DFT results

* Pd(110) on RuSi(110): r2SCAN+rVV10 shortest nearest-neighbor distance across the interface 2.35 Å, potential step due to the interface dipole -0.26 eV